Q: What does PBEsol give for triclinic Ga5SbP6 (P1)?
A: The cell volume V (Z = 1) is 250.6 Å³.